First-principles data

- rhombohedral C2Nb4Pb [R-3m]: HSE06 hybrid DFT volume of the conventional unit cell (hexagonal axes) 321.0 Å³, number of formula units Z 3
- tetragonal CuPbS2 [P4/mmm]: DFT (PBE) volume of the conventional unit cell 83.95 Å³, number of atoms in the cell 4
- trigonal Cd3MgO6Zn2 [P3m1]: DFT (PBE) volume of the conventional unit cell 174.0 Å³, number of formula units Z 1
- monoclinic ordered AlSb0.75As0.25 [P21]: r2SCAN meta-GGA volume of the conventional unit cell 407.4 Å³, number of atoms in the cell 16
- Sr3CaCu2Sb2 [P-4m2]: DFT (PBEsol) volume of the conventional unit cell 222.7 Å³, number of formula units Z 1, volume per atom 27.83 Å³
- triclinic As7Ga5In2 [P1]: DFT (PBE) (remark: doubtful: it relaxed to a cell whose proportions differ from the given one's by over 8%) volume of the conventional unit cell (Z = 1) 354.9 Å³
- monoclinic Cd5Se2Te4Zn [Cm]: HSE06 hybrid DFT volume of the conventional unit cell 769.3 Å³, number of atoms in the cell 24
- monoclinic C2TaZr2 [C2/c]: r2SCAN meta-GGA volume of the conventional unit cell 295.6 Å³, number of formula units Z 4, volume per atom 14.78 Å³
- tetragonal O6Pb2SnTi [P4mm]: PET-OMat-S (machine-learned potential) volume of the conventional unit cell (Z = 1) 138.4 Å³
- ZrTaOs2 [Fm-3m]: r2SCAN meta-GGA volume of the conventional unit cell (Z = 4) 266.2 Å³
- hexagonal InPdY [P-62m]: PET-MAD-S 1.6 (machine-learned potential) volume of the conventional unit cell (Z = 3) 196.0 Å³, volume per atom 21.78 Å³
- rhombohedral KS2Sc [R-3m]: r2SCAN meta-GGA volume of the conventional unit cell (hexagonal axes, 12 atoms) 276.7 Å³, volume per atom 23.06 Å³
- monoclinic GeS4Sr2 [P21/m]: r2SCAN meta-GGA volume of the conventional unit cell (14 atoms) 355.2 Å³
- Ba2Sr2AsSe2I [P2/m]: HSE06 hybrid DFT volume of the conventional unit cell (8 atoms) 289.3 Å³, volume per atom 36.16 Å³
- orthorhombic MgS2Se2Zn3 [Cmm2]: DFT (PBEsol) volume of the conventional unit cell 345.8 Å³, number of atoms in the cell 16, volume per atom 21.61 Å³
- trigonal C2Ta3 [P-3m1]: DFT-LDA volume of the conventional unit cell (5 atoms) 61.83 Å³, volume per atom 12.37 Å³